* Al6B (R-3m): r2SCAN meta-GGA unit-cell volume (hexagonal axes) 613.2 Å³, number of atoms in the cell 42
* LuMg2 Laves phase: r2SCAN meta-GGA unit cell volume (12 atoms) 296.6 Å³, volume per atom 24.72 Å³
* monoclinic SrCa2Ga2As4 (C2/m): HSE06 hybrid DFT volume of the conventional unit cell (18 atoms) 483.2 Å³, volume per atom 26.84 Å³
* monoclinic Sn2HgO2Cl2 (C2/m): r2SCAN meta-GGA volume of the unit cell 314.6 Å³, number of formula units Z 2
* orthorhombic Ta2Al3 (Fdd2): PET-OMAD-S (machine-learned potential) unit cell volume 634.6 Å³, number of atoms in the cell 40, volume per atom 15.87 Å³
* monoclinic IrTaO4 (P21/c): HSE06 hybrid DFT unit-cell volume (Z = 2) 135.6 Å³
* monoclinic RuBiSe (P21/c): DFT (PBEsol) volume of the conventional unit cell (12 atoms) 248.8 Å³
* tetragonal Sr4Ca4SiGe3 (I4mm): DFT (PBEsol) unit cell volume (24 atoms) 732.4 Å³